Calculated properties

monoclinic Y8Rh5C12 [C2/m]
functional: r²SCAN
distance to the convex hull: 0.0 meV atom⁻¹
atomisation energy per atom: 6.57 eV atom⁻¹
density of states at the Fermi level: 0.20 per eV per atom
γ_bare: 11.8 mJ/(mol K²)
density: 6.22 g/cm3